DFT results

crystal & space group & case & theory & calculated surface band gap [eV] \\
\hline
C$_{3}$H$_{4}$KN$_{7}$O(10$\bar{1}$) surface & P2$_{1}$, no. 4 & outermost layer K (out of KH), subsurface O, H (out of KH) and HN$_{2}$ & r²SCAN+rVV10 & 4.34 \\